First-principles data

According to DFT-r2SCAN, Co₃Rh₂Pd (space group No. 155) has a volume of the conventional unit cell (hexagonal axes, Z = 3) of 229.7 Å³. At the DFT-r2SCAN level, VSiC2 (space group P3m1) shows a cell volume V of 130.1 Å³ and a number of atoms in the cell of 12. At the DFT-r2SCAN level, BiO₂ (space group No. 13) shows a volume of the unit cell of 174.5 Å³ and a number of atoms in the cell of 12. According to DFT-r2SCAN, Sr2Zr3O8 (space group C2/m) has a unit cell volume (Z = 2) of 400.3 Å³ and a volume per atom of 15.40 Å³. At the PET-OMat-S (machine-learned potential) level, MnPtCo2Ni4 (space group Pmm2) shows a cell volume V of 93.52 Å³ and a number of formula units Z of 1. At the DFT-HSE06 level, Na₅RuO₄ (space group No. 12) shows a cell volume V (20 atoms) of 289.0 Å³. At the GFN1-xTB (tight binding) level, Si2CGe (space group Pm) shows a unit cell volume of 134.0 Å³ and a number of formula units Z of 2. According to MACE-MPA-0 (machine-learned potential), Si₃Ge₃N₈ (space group No. 6) has a volume of the conventional unit cell (14 atoms) of 162.1 Å³. According to DFT-r2SCAN, YNiSi (space group No. 194) has a volume of the conventional unit cell (6 atoms) of 109.0 Å³. According to vdW-DF3-opt2, VFe₄AlSi₂ (space group No. 166) has a volume of the conventional unit cell (hexagonal axes, 24 atoms) of 259.0 Å³ and a volume per atom of 10.79 Å³. At the PET-MAD-S 1.6 (machine-learned potential) level, niccolite (NiAs) shows a unit cell volume of 56.12 Å³ and a number of atoms in the cell of 4. According to vdW-DF-cx, CdZn₂Se₃ (space group No. 156) has a unit cell volume (6 atoms) of 150.2 Å³.